DFT results

Calculations on TiRuIrGa [F4̄3m, #216] with hybrid DFT (HSE06) yield a theoretical direct band gap of 0.58 eV, a theoretical band-gap energy (incl. SOC) of 0.53 eV and a theoretical lowest direct energy gap with spin–orbit effects of 0.58 eV.

With r²SCAN+rVV10, we obtain for Pd₃Te₄ [R3̄m, #166] a theoretical band-gap energy of 0.00 eV. In the lab, Pd1.5Te2 (alloy) shows a band gap of 0 eV (a metal, no gap).

Calculations on the (011̄) SrCaNi(PO₄)₂ surface [P1̄, #2] (outermost layer 2 O, subsurface O) with r²SCAN+U yield a theoretical E_g,surf of 3.61 eV.

With r²SCAN with HSE06 band edges, we obtain for Li vacancy in Li8Ta2O9 [P-1] (site 2i at 0.45 0.12 0.26) a zero-phonon transition energy for electron capture by the q = 0 defect of 3.94 eV, a structural relaxation energy after a defect of charge 0 captures an electron of 1.69 eV, an average phonon energy for electron capture in charge state 0 of 61 meV, a lower-bound estimate of the Huang–Rhys parameter S for electron trapping in charge state 0 of 27.5, a classical electron capture barrier ΔE_b (initial charge 0) of 0.75 eV and a luminescence band maximum for radiative capture of an electron by the defect with charge 0 of 2.25 eV.